Crystal & Symmetry & System & Theory & low-frequency dielectric constant used as input to AMSET & Effective polar phonon energy [meV] \\
\hline
Ge$_{2}$Si$_{2}$IBr & P3m1 & temperature: 300, bands: hse06, carriers: electrons, doping: 19 & phonons at Γ and the response to a field (r2SCAN+rVV10) & 8.5 & 13 \\
Ba2SbBr & R-3m & - & phonons at Γ and the response to a field (r2SCAN+rVV10) & 13.2 & 16 \\
Na2InAlSn4 & P21 & temperature: 900, bands: hse06, carriers: electrons, doping: 19 & phonons at Γ and the response to a field (r2SCAN+rVV10) & 23.7 & 13 \\
ScVO2(SO3)2 & P21/c & - & phonons at Γ and the response to a field (r2SCAN) & 8.5 & 67 \\
monoclinic Te$_4$S & #5 & - & phonons at Γ and the response to a field (r2SCAN+rVV10) & 28.2 & 14 \\
rhombohedral ZrBr$_2$ & #166 & temperature: 600, bands: hse06, carriers: electrons, doping: 19 & phonons at Γ and the response to a field (r2SCAN+rVV10) & 9.9 & 31 \\
monoclinic ordered HgAs$_{0.5}$P$_{1.5}$ & #4 & temperature: 600, bands: hse06, carriers: holes, doping: 19 & phonons at Γ and the response to a field (r2SCAN+rVV10) & 16.6 & 11 \\
rhombohedral BaMg$_4$SnBi$_2$ & #166 & temperature: 900, bands: hse06, carriers: electrons, doping: 19 & phonons at Γ and the response to a field (r2SCAN) & 18.4 & 21 \\